Computed values

Compound; Space group; Method; Remark; Strongest Raman line between 120 and 400 cm⁻¹ [cm⁻¹]
BaSr₂Ti₂O₇; I4/mmm; DFT (r2SCAN); with a line 79% as strong at 123 cm⁻¹; 180